Calculated properties

## a-Ge$_{10}$As$_{17}$Se$_{73}$ (at.%)
r2SCAN results
remark: a learned potential made the glass
static dielectric constant: 9.123